| formula | space group | functional | remark | result |
|---|---|---|---|---|
| PtYAs | F4̄3m, No. 216 | r²SCAN | - | volume of the conventional unit cell (12 atoms) 256.9 Å³; volume per atom 21.41 Å³ |
| NaNCS | R3m, No. 160 | r²SCAN | - | volume of the conventional unit cell (hexagonal axes) 232.3 Å³; number of formula units Z 3 |
| SnSiGe | Cm, No. 8 | GFN1-xTB (tight binding) | - | volume of the conventional unit cell (Z = 4) 309.3 Å³ |
| SnMnCd | P4/nmm, No. 129 | r2SCAN+rVV10 | not the ground state | volume of the conventional unit cell (Z = 2) 126.8 Å³; volume per atom 21.14 Å³ |
| ZrAsTe | Immm, No. 71 | r²SCAN | - | volume of the conventional unit cell 289.7 Å³; number of atoms in the cell 12 |
| AgCu2SnF8 | C2/m | r2SCAN+U | - | volume of the conventional unit cell 337.9 Å³; number of atoms in the cell 24; volume per atom 14.08 Å³ |
| ZrHf₄SSe₉ | P3m1, No. 156 | rVV10 | - | volume of the conventional unit cell 382.8 Å³; number of formula units Z 1 |
| RbSiBO₄ | P6₃, No. 173 | GGA-PBE | - | volume of the conventional unit cell (Z = 2) 177.1 Å³; volume per atom 12.65 Å³ |
| NbOCl₂ (niobium oxydichloride) | C2, No. 5 | r2SCAN+D4 | - | volume of the conventional unit cell (16 atoms) 329.0 Å³; volume per atom 20.56 Å³ |
| Al₂Au₂SeS₃ | C2, No. 5 | HISS | - | volume of the conventional unit cell 344.0 Å³; number of formula units Z 2 |
| UAgS₃ | C2/m, No. 12 | r²SCAN | - | volume of the conventional unit cell (Z = 4) 496.8 Å³ |
| Ti₂CoNiO₆ | R3, No. 146 | r2SCAN+U | - | volume of the conventional unit cell (hexagonal axes, 30 atoms) 306.3 Å³ |
| Ca₃AsI₃ | I4₁32, No. 214 | r2SCAN+rVV10 | - | volume of the conventional unit cell 1892 Å³; number of atoms in the cell 56 |
| simple cubic silicon | - | GGA-PBE | - | volume of the conventional unit cell 16.27 Å³; number of atoms in the cell 1 |
| CuMn₂LiAs₂ | P4₂/nmc, No. 137 | r²SCAN | - | volume of the conventional unit cell (12 atoms) 204.1 Å³; volume per atom 17.01 Å³ |
| Bi₂S₂Se | R3̄m, No. 166 | MACE-MPA-0+D3(BJ) (machine-learned potential) | - | volume of the conventional unit cell (hexagonal axes) 402.4 Å³; number of atoms in the cell 15 |
| Cs₂TeO₂F₄ | I4/mmm, No. 139 | r²SCAN | - | volume of the conventional unit cell (Z = 2) 390.4 Å³ |
| HfU₂Na₂Se₆ | C2/m, No. 12 | r2SCAN+rVV10 | - | volume of the conventional unit cell (Z = 2) 595.1 Å³ |
| Ga6P5As | C2 | HSE06 | - | volume of the conventional unit cell (24 atoms) 499.2 Å³ |
| Ge₂SiC | Cm, No. 8 | GGA-PBEsol | - | volume of the conventional unit cell (Z = 4) 276.4 Å³ |
| ReTi | Cmmm, No. 65 | PET-OMAD-S (machine-learned potential) | - | volume of the conventional unit cell (Z = 2) 59.10 Å³ |
| Al₃Ru₄Mo | P4/mmm, No. 123 | PET-OMat-S (machine-learned potential) | - | volume of the conventional unit cell 111.1 Å³; number of formula units Z 1 |
| AuWSe3 | P-1 | r2SCAN+rVV10 | - | volume of the conventional unit cell 1345 Å³; number of atoms in the cell 60; volume per atom 22.41 Å³ |
| YC₂ (yttrium dicarbide) | C2/m, No. 12 | r²SCAN | - | volume of the conventional unit cell 158.5 Å³; number of formula units Z 4 |
| Co₂PO₄Cl | C2/c, No. 15 | r2SCAN+U | - | volume of the conventional unit cell (Z = 8) 838.4 Å³ |
| B2 AuMg | - | GGA-PBE | - | volume of the conventional unit cell 36.47 Å³; number of atoms in the cell 2; volume per atom 18.24 Å³ |
| PdTeS | P2₁2₁2₁, No. 19 | SevenNet-l3i5 (machine-learned potential) | doubtful: it relaxed to a cell whose proportions differ from the given one's by over 8% | volume of the conventional unit cell (12 atoms) 298.2 Å³; volume per atom 24.85 Å³ |
| AlZn₂Ca₄ | R3̄m, No. 166 | HISS | - | volume of the conventional unit cell (hexagonal axes) 613.3 Å³; number of formula units Z 3; volume per atom 29.20 Å³ |
| AgLa | Pm3̄m, No. 221 | WC | - | volume of the conventional unit cell 52.83 Å³; number of formula units Z 1 |
| Al₂TaNb | I4/mmm, No. 139 | PET-OMAD-S (machine-learned potential) | - | volume of the conventional unit cell 131.0 Å³; number of formula units Z 2; volume per atom 16.37 Å³ |
| Cr₂AlLiN₄ | Pnnm, No. 58 | r²SCAN | - | volume of the conventional unit cell (Z = 2) 125.4 Å³ |
| NbTa | P2₁/m, No. 11 | SCAN+rVV10 | - | volume of the conventional unit cell 70.37 Å³; number of formula units Z 2; volume per atom 17.59 Å³ |